Calculated properties

monoclinic CdGaInO4 (Cm), neutral missing O atom (next to 1 Cd, 1 Ga and 2 In), 28-atom simulation cell, with respect to the elemental phases by PBEsol -> defect formation energy 3.02 eV
rhombohedral In2MgN2 (R-3m), neutral missing N atom, N-rich regime by r²SCAN+rVV10 -> defect formation energy 1.06 eV
rhombohedral Ba2C6CaN6O6 (R-3), neutral missing Ba atom, Ba-rich regime by r2SCAN -> defect formation energy 10.96 eV
orthorhombic As6BGa3In2 (Pmm2), neutral Ga antisite on the In site (site 1 of 2), 24-atom simulation cell, with respect to the elemental phases by PBEsol -> defect formation energy -0.40 eV
Sc4In3N7 (Immm), neutral Sc vacancy (site 1 of 2), 28-atom cell, from the pure elements by HSE06 (remark: doubtful: it includes the strain energy of another functional's geometry) -> defect formation energy 11.26 eV
triclinic Ag4Al3 (P1), neutral missing Ag atom (site 4 of 4), Al-rich limit, 28-atom supercell by r2SCAN -> defect formation energy 0.63 eV
monoclinic Cu7Y3Zn2 (C2/m), neutral missing Y atom (16-fold site), 36-atom simulation cell, with respect to the elemental phases by PBEsol -> defect formation energy 1.73 eV
rhombohedral AuBa2BrO2 (R-3m), neutral missing Br atom, 24-atom simulation cell, with respect to the elemental phases by PET-OMat-S (machine-learned potential) -> defect formation energy 3.61 eV
TaNbC (P3m1), neutral Ta-on-Nb antisite, 27-atom cell, from the pure elements by PET-OMat-S (machine-learned potential) -> defect formation energy -0.19 eV
tetragonal ordered In0.75Ga0.25N (P-4m2), neutral missing In atom (site 1 of 2), 32-atom simulation cell, with respect to the elemental phases by PET-OMat-S (machine-learned potential) -> defect formation energy 5.71 eV
rhombohedral CaSnO3 (calcium stannate) (R-3), neutral missing O atom, O-rich regime by HSE06 -> defect formation energy 4.57 eV
SnGe7Se7Te (Pm), neutral Ge-on-Se antisite (site 2 of 7), 32-atom cell, from the pure elements by LDA -> defect formation energy 1.88 eV
orthorhombic Au2Cu3Zn3 (Pmmm), neutral Zn antisite on the Au site, 32-atom simulation cell, with respect to the elemental phases by r2SCAN -> defect formation energy 0.32 eV
tetragonal Ag12InSn3 (P4/mmm), neutral missing Ag atom (site 2 of 5), 32-atom simulation cell, with respect to the elemental phases by MACE-MPA-0 (machine-learned potential) -> defect formation energy 0.50 eV
monoclinic CaF5Ti (C2/c), neutral missing Ca atom, Ca-rich regime by r²SCAN+U -> defect formation energy 7.15 eV
tetragonal CIn2Ni6 (P4/mmm), neutral missing Ni atom (12-fold site), 36-atom simulation cell, with respect to the elemental phases by MACE-MPA-0 (machine-learned potential) -> defect formation energy 0.63 eV
tetragonal NbRu6Ta2Ti3 (I4/mmm), neutral Nb antisite on the Ta site, 24-atom simulation cell, with respect to the elemental phases by r²SCAN-L (remark: doubtful: it includes the strain energy of another functional's geometry) -> defect formation energy 0.28 eV
Zr3TiAs4 (P3m1), neutral As vacancy (site 2 of 4), 32-atom cell, from the pure elements by r²SCAN+D3(BJ) -> defect formation energy 4.29 eV
monoclinic Ag2Al (Cm), neutral Al antisite on the Ag site (site 4 of 4), Al-rich limit, 36-atom supercell by PBEsol -> defect formation energy -0.04 eV
cubic TiSiO4 (titanium orthosilicate) (F-43m), neutral missing Si atom, 24-atom simulation cell, with respect to the elemental phases by r²SCAN+rVV10 (remark: doubtful: it includes the strain energy of another functional's geometry) -> defect formation energy 17.62 eV
monoclinic TaW5 (C2/m), neutral missing W atom (site 3 of 3), Ta-rich limit, 36-atom supercell by r²SCAN+SOC (remark: doubtful: it includes the strain energy of another functional's geometry) -> defect formation energy 4.07 eV
monoclinic LiMo8Ni7O32 (P2), neutral missing O atom, O-rich regime by r2SCAN -> defect formation energy 0.51 eV
trigonal Hf2S4Se2Zr (P-3m1), neutral native Zr interstitial, 36-atom simulation cell, with respect to the elemental phases by LDA (remark: doubtful: it includes the strain energy of another functional's geometry) -> defect formation energy -2.51 eV
cubic AgInZr6 (Pm-3), neutral missing Zr atom, 32-atom simulation cell, with respect to the elemental phases by PBEsol -> defect formation energy 2.54 eV